Simulation summary

Q: What does r2SCAN give for lanthanum manganese nitride (La3Mn2N5) (Immm)?
A: The cell volume per atom is 14.6 Å^3/atom.

Q: What does r2SCAN+rVV10 give for a neutral Ba monovacancy in barium magnesium phosphide (BaMg2P2) (P-3m1) (at the Ba-rich extreme)?
A: The E_form is 5.63 eV.